DFT (r2SCAN) predicts that SrB₂HfO₆ [R3̄c, rhombohedral] has a unit cell volume (hexagonal axes) of 730.7 Å³ and a number of formula units Z of 6. DFT (LDA) gives MoGeSi [I4mm] a volume of the conventional unit cell of 82.78 Å³ and a number of formula units Z of 2. DFT (PBEsol) gives Cu₂CdSnTe₄ [Ama2, orthorhombic] a unit-cell volume (Z = 4) of 942.2 Å³. r2SCANh gives CaInFeF₆ [P312, trigonal] a cell volume V (9 atoms) of 158.3 Å³. DFT (PBEsol) predicts that Hf₂Zr₃Al [Amm2, orthorhombic] has a cell volume V of 251.7 Å³ and a number of formula units Z of 2. HSEsol predicts that LiAlTe₂ [P4̄m2, tetragonal] has a unit cell volume of 115.6 Å³, a number of formula units Z of 1 and a volume per atom of 28.90 Å³. PET-OMAD-S (machine-learned potential) gives La₃B₄ [Immm, orthorhombic] a unit cell volume of 269.6 Å³ and a number of atoms in the cell of 14. DFT (PBEsol) gives lonsdaleite Si a unit-cell volume of 80.21 Å³ and a number of atoms in the cell of 4. vdW-DF gives TlSe-type TlS a conventional cell volume (Z = 8) of 483.8 Å³. DFT (PBEsol) predicts that NaGaSe₂ [R3̄m, rhombohedral] has a unit cell volume (hexagonal axes, Z = 3) of 256.5 Å³ and a volume per atom of 21.37 Å³. hybrid DFT (HSE06) predicts that alpha-Al₂O₃ [R3̄c, rhombohedral] has a unit cell volume (hexagonal axes, Z = 6) of 253.8 Å³. DFT (PBEsol) predicts that LiCo2GaO4 [C2/m] has a volume of the conventional unit cell (16 atoms) of 150.6 Å³.